## GeSi3 in P-4m2
optPBE-vdW results
volume per atom: 21.3 Å3/atom

## ScNi in Pm-3m
PBEsol results
G: 50 GPa
Young's modulus: 132 GPa

## CsRbO2 in C2/c
LDA results
m_h* (harmonic average over directions): 4.427 m0

## ordered Rb0.5Li0.5Br0.5Cl0.5 in Cmcm
r²SCAN+rVV10 results
electron effective mass m_n* (density of states): 0.40 m0
N_c at room temperature: 6.3e+18 per cm³
energy distance from the lowest conduction band to the next: 1.47 eV
hole effective mass m_h*: 2.2 m0
density of states effective mass of holes: 2.2 m0
valence-band effective DOS at room temperature: 8.4e+19 per cm³

## TiTa2Se6 in C2/m
r²SCAN+rVV10 results
per-atom electron population of the occupied Ti(3d) states: 2.8
occupied Ti 3d band centre relative to E_F: -2.96 eV
per-atom electron population of the occupied Ta(5d) states: 3.8
per-atom electron population of the occupied Se(4p) states: 4.4
occupied Se 4p band centre relative to E_F: -3.57 eV

## LaY3Se6 in P2_1/m
r²SCAN with spin–orbit coupling results
valence-band spin splitting: 0.00 meV
linear-in-k valence-band spin-splitting parameter: 0.00 eV Å
spin splitting of the conduction band: 0.00 meV
coefficient α of the linear-in-k spin splitting in the conduction band: 0.00 eV Å

## Ca2(BO3)Cl in P21/c, electrons
HSE06 with spin–orbit coupling results
peak thermoelectric power factor per relaxation time at room temperature: 2.7 ×10¹⁰ W/(m K² s)
peak thermoelectric power factor per relaxation time at 600 K: 8.4 ×10¹⁰ W/(m K² s)
peak thermoelectric power factor per relaxation time at 900 K: 15 ×10¹⁰ W/(m K² s)

## LiLa2OsO6 in P2_1/c
r2SCAN results
average on-site plus induced spin moment μ_s per Os: 3 μB

## Nb6MoRh in I4/mmm
r2SCAN results
heat of formation: -0.17 eV/atom

## SrCo4O8 in C2/m
r²SCAN+U results
ratio of bulk to shear moduli (K/G): 1.91
longitudinal sound velocity v_L: 6.09 km s⁻¹
shear-wave speed c_s: 3.38 km s⁻¹
average elastic wave velocity v_m: 3.77 km s⁻¹
Θ_D: 486 K
κ_L,min: 1.3 W/(m K)

## bismuth chromite in Pnma
r²SCAN+U results
EFG tensor eigenvalue V_zz for Bi: -13.7 ×10²¹ V/m²
Bi quadrupolar asymmetry parameter η_Q: 0.06
magnitude of the Bi quadrupole coupling constant: 140 MHz
highest nuclear quadrupole resonance frequency of bismuth: 23.3 MHz
EFG tensor eigenvalue V_zz for Cr: 0.23 ×10²¹ V/m²
Cr quadrupolar asymmetry parameter η_Q: 0.39

## Ba2LaRuO6 in R-3, C_{O} center, 1 in 18
PBEsol results
remark: not the ground state
substitution energy: 5.61 eV

## ordered MgS0.5Te0.5 in R3m
PBEsol results
m_e*: 0.23 m0

## Mg2CoBr6 in P-31m
r²SCAN+U+rVV10 results
Néel temperature: 3.7 K
T_MF: 5.1 K
paramagnetic Curie temperature θ_p: -5.1 K
magnon bandwidth: 0.88 meV

## TaRuRhPt in Pmmm
r2SCAN results
bulk elastic modulus: 298 GPa

## Li3Cu3Ta2S8 in I222
r2SCAN results
m_e*: 2.80 m0